formula; symmetry; case; theory; result
orthorhombic cesium rubidium aluminum antimonide CsRb₂AlSb₂; Ibam, no. 72; -; hybrid DFT (HSE06); "calculated minimum direct energy gap 1.14 eV; calculated Eg^SOC 1.13 eV; calculated smallest same-k valence-to-conduction gap with SOC 1.13 eV"
VNi2Al; Fm-3m; -; DFT (PBEsol); frequency of the lowest Γ-point optical mode (negative values denote imaginary frequencies) 124.2 cm^-1
monoclinic rubidium strontium tin selenide Rb₂SrSn₂Se₄; C2/m, no. 12; on the lattice of Rb2SrSn2S4; DFT (r2SCAN); average electron effective mass 0.31 mₑ
TlSeO3F; P21/m; -; DFT (r2SCAN); "orientationally averaged effective hole mass (harmonic average) 1.464 mₑ; highest Γ-point phonon frequency of the simulation cell 825.6 cm^-1"